Simulation summary

According to DFT (PBEsol), FePt2 (I41/amd) has a total magnetic moment of 3.60 μB per formula unit.
According to DFT (r2SCAN), orthorhombic Li2OS2Si (Cmc21, No. 36) has a total magnetic moment of 0.00 μB per formula unit.
At the r²SCAN+rVV10 level, tetragonal Cl2F2KMn (P4/mmm, No. 123) shows a total magnetic moment of 4.00 μB per formula unit.
According to DFT (r2SCAN), monoclinic CoS5Sb2Sr (P21/c, No. 14) has a total magnetic moment of 0.00 μB per formula unit.
According to DFT (r2SCAN), La3PdSn3 (C2/m) has a total magnetic moment of 0.71 μB per formula unit.
According to DFT (LDA), monoclinic Mn2P4Sc2Ti3Zr (Cm, No. 8) (remark: another spin order may be lower) has a total magnetic moment of 3.09 μB per formula unit.
At the DFT (PBEsol) level, UNi5Si3 (P4/mmm) (remark: doubtful; another spin order may be lower) shows a total magnetic moment of 2.53 μB per formula unit.
According to DFT (LDA), Mn2IrPt (C2/m) (remark: not the ground state) has a total magnetic moment of 2.50 μB per formula unit.